[HISS] MoP₂ (space group C2/m, monoclinic): θD from elastic constants = 663.0 K
[Boltzmann equation in the hybrid HSE06] MgLi₂Si (space group P4̄3m, cubic): coherence fraction κC/κL at 300 K (HSE06, BTE) = 23.12 %, highest-to-lowest directional ratio of lattice thermal conductivity κl at 300 K obtained by solving the BTE with HSE06 = 1.00, lattice thermal conductivity along the least conductive direction at 300 K (BTE, HSE06) = 3.38 W/(m·K), HSE06-BTE average phonon linewidth normalized by frequency at 300 K = 4.38 %, directionally averaged HSE06 κL at 300 K = 3.4 W/(m·K)
[r²SCAN + SOC] Rb2Al2P2S9 (space group Pmn21): spin splitting ΔEVB = 4 meV, CB spin splitting = 1 meV
[r²SCAN] In₂Pd₂Sr (space group Pnma, orthorhombic): worst-axis ρ0λ = 32.7 ×10⁻¹⁶ Ω m²
[r²SCAN] In₂YCsI₄Br₂ (space group P1, triclinic), +1% strain applied along the [001] axis: mean atomic volume = 47 Å³ per atom
[r²SCAN+rVV10] Sc(IO3)3 (space group R-3): rms vibrational amplitude of scandium along a single axis at T = 298 K = 0.095 Å, rms vibrational amplitude of iodine along a single axis at T = 298 K = 0.101 Å, rms vibrational amplitude of oxygen along a single axis at T = 298 K = 0.123 Å
[r²SCAN+rVV10] hafnium disulfide monolayer on a tungsten (110) electrode (remark: the sheet didn't stay whole): work of separation without relaxation = 2.384 J/m², equilibrium interlayer distance deq = 2.05 Å, contact work function = 4.936 eV, shift of the vacuum level caused by the 2D overlayer = -0.110 eV
[r²SCAN] GaCuTa₄ (space group I422, tetragonal): shear elastic modulus = 115 GPa, Young's modulus (Y) = 292 GPa, Poisson's ratio (μ) = 0.27, ρ = 14.5 g/cc, incompressibility K = 210 GPa, elastic anisotropy index Aᵁ = 0.15
[r²SCAN] cubic PbCsF₃ (space group Pm3̄m, cubic): n-type DOS effective mass = 1.1 m₀, Nc at 300 K = 3.1e+19 per cm³, ΔE to next CB = 0.00 eV, hole mass = 0.38 m₀, density of states effective mass of holes = 0.37 m₀, effective density of states in the valence band at 300 K = 5.6e+18 per cm³
[r²SCAN] Fe₄ZrMg (space group F4̄3m, cubic): ε2 at 3 eV excluding the intraband (Drude) term = 18, ε2 at 5 eV excluding the intraband (Drude) term = 8.3
[r²SCAN] ZnO (space group P3m1), at 300 K: cubic-to-harmonic force ratio in percent at classical thermal displacements = 23, four-phonon scattering as a percentage of all scattering of heat-carrying phonons = 14, off-diagonal contribution to lattice thermal conductivity in percent = 2
[PBEsol+DMFT] AlTi₃ (space group I4/mmm, tetragonal): largest screened d-shell local moment in the paramagnetic phase = 0.200 Bohr magnetons, largest instantaneous d-shell magnetic moment = 1.672 Bohr magnetons, quasiparticle mass enhancement = 1.216